Simulation summary

We ran r2SCAN+rVV10 on AgBiSnS4 [Imma] and found that its Ag–S nearest-neighbor distance is 2.53 Å, its Sn–S nearest-neighbor distance is 2.54 Å and its Bi–S nearest-neighbor distance is 2.79 Å. We ran rev-vdW-DF2 on a free-standing 2D crystal of Mg2CoBr6 [P-31m] (thickness of 2 layers) (remark: doubtful: the run may have ended in a false, metastable or unconverged electronic or spin state) and found that its energy of cleavage is 0.32 J/m^2. When AcBrClF [R3m] is calculated with r2SCAN+rVV10, the rms atomic displacement of actinium per Cartesian direction at 298 K is 0.122 Å, the rms atomic displacement of bromine per Cartesian direction at 298 K is 0.144 Å, the rms atomic displacement of chlorine per Cartesian direction at 298 K is 0.141 Å and the rms atomic displacement of fluorine per Cartesian direction at 298 K is 0.143 Å. We ran r2SCAN meta-GGA on Y3Ag2Al4 [C2/m] and found that its calculated energy band gap is 0.00 eV. We ran r2SCAN+U on Ca3Mn2O6(103) surface [I4/mmm] (terminated by Ca over 2 O, from the bulk band edges) and found that its surface ionisation energy is 3.52 eV. When CoRu(10-11) surface [P63/mmc] is calculated with r2SCAN meta-GGA, the electron work function is 4.63 eV. We ran HISS+SOC on SrPbSb2O4Cl2 [Amm2] and found that its calculated lowest direct bandgap is 4.025 eV, its directionally averaged hole effective mass (harmonic mean) is 2.479 m0, its polycrystalline shear modulus in the Voigt-Reuss-Hill approximation is 28.97 GPa, its polycrystalline Young's modulus (Hill) is 74.01 GPa, its isotropic Poisson ratio (VRH) is 0.278 and its aggregate compressional wave velocity VP is 3.958 km/s. We ran r2SCAN+U on NaCeIn2Br6 [R3] and found that its average atomic basin volume of sodium from Bader analysis is 9.9 Å^3, its average atomic basin volume of cerium from Bader analysis is 21.1 Å^3, its average atomic basin volume of indium from Bader analysis is 35.2 Å^3 and its average atomic basin volume of bromine from Bader analysis is 43.0 Å^3. We ran r2SCAN meta-GGA on Fe4P6ON12 [I-43m] and found that its cell volume per atom is 11.4 Å^3/atom. We ran r2SCAN+rVV10 on RbSrBeCl5 [C2/c] and found that its hole effective mass at 20° from the normal to the bc plane is 3.1 m0, its hole eff. mass (20° from c) is 10 m0 and its b-axis hole mass mh,b is 18 m0. We ran HSE06 hybrid DFT on Mg3BN3 [P4/mmm] (+1.2% shear deformation between [110] and [001]) and found that its calculated energy band gap is 1.26 eV. We ran r2SCAN meta-GGA on Fe2IrPt2 [Immm] and found that its density of states at the Fermi energy is 0.59 per eV per atom. When Fe [Fm-3m] (+1.2% shear deformation between [001] and [110]) is calculated with EAM (force field), the E_strained − E_unstrained is 0.390 meV per atom and the τ_shear is 0.887 GPa. When Li2NaZnF6 [Fm-3m] is calculated with HSE06 hybrid DFT, the calculated energy band gap is 0.00 eV. When CuSe2O5 [C2/c] (evaluated at temperature T = 300 K) is calculated with r2SCAN+rVV10, the cubic force at classical thermal amplitudes (% of harmonic) is 15, the four-phonon percentage of the total scattering rate of heat-carrying phonons is 20 and the coherence contribution to lattice thermal conductivity in percent is 14. When free carriers (electrons) in La2ScInO6 [P21/c] is calculated with r2SCAN with spin–orbit coupling, the S (900 K, doping 1e+18 cm⁻³) is -811 μV K⁻¹, the S (900 K, doping 1e+19 cm⁻³) is -612 μV K⁻¹, the S (900 K, doping 1e+20 cm⁻³) is -414 μV K⁻¹ and the S (900 K, doping 1e+21 cm⁻³) is -220 μV K⁻¹. We ran r2SCAN meta-GGA on Sn at infinite dilution in beta′-CuZn (remark: it replaces Zn; with a chemical potential of -0.18 eV for the replaced atom) and found that its dissolution energy from the elemental solute is 0.72 eV. We ran r2SCAN meta-GGA on InHfS2 [R-3m] and found that its interband part of Im ε(ω) at a photon energy of 0.5 eV is 20, its interband part of Im ε(ω) at a photon energy of 0.75 eV is 25, its interband part of Im ε(ω) at a photon energy of 1 eV is 14, its interband part of Im ε(ω) at a photon energy of 1.25 eV is 6.9, its interband part of Im ε(ω) at a photon energy of 1.5 eV is 4.0 and its interband part of Im ε(ω) at a photon energy of 2 eV is 1.9. When CaSn2O5 [P-1] (evaluated at temperature T = 300 K) is calculated with r2SCAN meta-GGA, the phonon frequency at 50% of cumulative κ_lat (grain size 100 nm) is 89 1/cm and the phonon frequency at 90% of cumulative κ_lat (grain size 100 nm) is 290 1/cm. When amorphous 36.2La2O3·46.2HfO2·17.7Al2O3 is calculated with r2SCAN+rVV10 (remark: a learned potential made the glass), the harmonic phonon specific heat at 100 K is 0.154 J/(g K), the harmonic phonon specific heat at 150 K is 0.222 J/(g K), the harmonic phonon specific heat at 200 K is 0.274 J/(g K), the harmonic phonon specific heat at 250 K is 0.311 J/(g K), the harmonic phonon specific heat at 300 K is 0.339 J/(g K) and the harmonic phonon specific heat at 400 K is 0.373 J/(g K). We ran r2SCAN meta-GGA on Na3TeF [Pm-3m] and found that its ΔE(VB1–VB2) is 0.88 eV. When BiAsS3 [Pnma] is calculated with HSE06 with spin–orbit coupling, the undoped electrical conductivity over relaxation time along the a axis at 900 K is 0.0031 ×10¹⁸ per Ω m s, the σb/τ (undoped, 900 K) is 0.0098 ×10¹⁸ per Ω m s and the σc/τ (undoped, 900 K) is 0.0018 ×10¹⁸ per Ω m s. We ran r2SCAN with HSE06 band edges on copper-site vanadium in SrCuSbOSe2 [P21/m] (remark: further charges may be stable) and found that its number of unpaired spins in charge state +4 is 0.00, its number of unpaired spins in charge state +3 is 1, its number of unpaired spins in charge state +2 is 2, its number of unpaired spins in charge state +1 is 3, its number of unpaired spins in charge state -1 is 3 and its number of unpaired spins in charge state -2 is 4. When a neutral W-on-Nb antisite (site 2 of 2) in NbWS4 [R3m] (36-atom cell) is calculated with HSEsol+SOC, the density of states N(E) averaged over approximately EF ± 0.4 eV is 0.271 states/eV per atom.